Simulation summary

Compound, Symmetry, Case, Theory, Result, observed
calcium beryllium zirconium nitride Ca2Be2ZrN4, P2_1/c, -, r2SCAN, crystallographic density D_x 3.91 g/cc; energy above the lowest-energy combination of other phases 54 meV atom⁻¹; E_coh per atom 5.51 eV atom⁻¹, -
RbNaSO3, P-3m1, -, r2SCAN+rVV10, crystallographic density D_x 3.41 g/cc; energy above the lowest-energy combination of other phases 93 meV atom⁻¹; E_coh per atom 4.14 eV atom⁻¹, -
Mn5RhPd2 intermetallic, R-3m, -, r2SCAN, crystallographic density D_x 8.31 g/cc; E_coh per atom 4.06 eV atom⁻¹; total DOS at the Fermi energy 0.59 per eV per atom, -
potassium magnesium cadmium phosphide K2MgCdP2, Ibam, -, r2SCAN+rVV10, crystallographic density D_x 3.08 g/cc; E_coh per atom 2.67 eV atom⁻¹, -
nickel manganese titanium oxide NiMnTiO4, Imma, -, r2SCAN, crystallographic density D_x 4.93 g/cc; energy above the lowest-energy combination of other phases 15 meV atom⁻¹; E_coh per atom 5.76 eV atom⁻¹, -
cubic lead manganite, -, -, r2SCAN, crystallographic density D_x 9.19 g/cc; energy above the lowest-energy combination of other phases 141 meV atom⁻¹; E_coh per atom 4.54 eV atom⁻¹, -
KLaTi2S6, C2/m, -, r2SCAN, crystallographic density D_x 2.74 g/cc; E_coh per atom 4.90 eV atom⁻¹, -
SnGe5As4, C2/m, -, r2SCAN, crystallographic density D_x 4.59 g/cc; E_coh per atom 3.40 eV atom⁻¹, -
NbP (niobium monophosphide), Fm-3m, -, r2SCAN+rVV10, crystallographic density D_x 6.37 g/cc; E_coh per atom 5.88 eV atom⁻¹; total DOS at the Fermi energy 0.69 per eV per atom, "NbP (β, I41md): density 6.48 g/cm³"
PbMgSeTe, R3m, -, PBEsol, crystallographic density D_x 6.757 g/cc; mean nearest-neighbor separation 2.909 Å; a 4.214 Å; length of lattice vector c 21.00 Å; average of the 6 shortest interatomic distances from the Mg site 2.882 Å, -
CaPd6Pb intermetallic, P4/mmm, -, r2SCAN, crystallographic density D_x 10.82 g/cc; energy above the lowest-energy combination of other phases 28 meV atom⁻¹; E_coh per atom 4.10 eV atom⁻¹; total DOS at the Fermi energy 0.44 per eV per atom, -
cesium potassium thallium chloride CsKTl2Cl4, I4/mmm, -, r2SCAN, crystallographic density D_x 5.01 g/cc; energy above the lowest-energy combination of other phases 38 meV atom⁻¹; E_coh per atom 3.03 eV atom⁻¹, -
CsCuHfSe2S, Cmcm, -, r2SCAN, crystallographic density D_x 6.13 g/cc; E_coh per atom 4.53 eV atom⁻¹, -
thallium scandium oxide TlScO2, R-3m, -, r2SCAN, crystallographic density D_x 8.01 g/cc; energy above the lowest-energy combination of other phases 106 meV atom⁻¹; E_coh per atom 5.50 eV atom⁻¹, -
bismuth manganese telluride Bi2Mn2Te5, P-3m1, -, r2SCAN+rVV10, crystallographic density D_x 7.10 g/cc; energy above the lowest-energy combination of other phases 23 meV atom⁻¹; E_coh per atom 3.10 eV atom⁻¹, -
SrGeB2O6, P1, -, PBE, crystallographic density D_x 4.14 g/cc; energy above the lowest-energy combination of other phases 58 meV atom⁻¹; E_coh per atom 5.99 eV atom⁻¹, -
LaYTe3, Fddd, -, r2SCAN+rVV10, crystallographic density D_x 5.44 g/cc; energy above the lowest-energy combination of other phases 65 meV atom⁻¹; E_coh per atom 4.94 eV atom⁻¹, -
BaCuBi intermetallic, P6_3/mmc, -, r2SCAN, crystallographic density D_x 7.34 g/cc; energy above the lowest-energy combination of other phases 52 meV atom⁻¹; E_coh per atom 3.41 eV atom⁻¹; total DOS at the Fermi energy 0.032 per eV per atom, -
CdSb7As, Cm, no spin, r2SCAN+rVV10, crystallographic density D_x 6.59 g/cc; E_coh per atom 2.66 eV atom⁻¹; total DOS at the Fermi energy 0.064 per eV per atom, -
HgIBr (mercuric bromoiodide), Pmmn, -, r2SCAN+D3, crystallographic density D_x 6.14 g/cc; energy above the lowest-energy combination of other phases 22 meV atom⁻¹, -
cesium potassium mercury sulfide CsK3HgS2, P3m1, -, r2SCAN, crystallographic density D_x 3.02 g/cc; energy above the lowest-energy combination of other phases 75 meV atom⁻¹; E_coh per atom 2.39 eV atom⁻¹, -
CsScMo2O8 (cesium scandium double molybdate), P-3m1, no spin, r2SCAN, crystallographic density D_x 3.47 g/cc; E_coh per atom 5.82 eV atom⁻¹, -
PtIBr, P2_1/c, -, r2SCAN+D4, crystallographic density D_x 7.30 g/cc; energy above the lowest-energy combination of other phases 4 meV atom⁻¹, -
thallium hafnium fluoride Tl5Hf2F13, C2/m, -, PBE, crystallographic density D_x 6.10 g/cc; E_coh per atom 4.72 eV atom⁻¹, -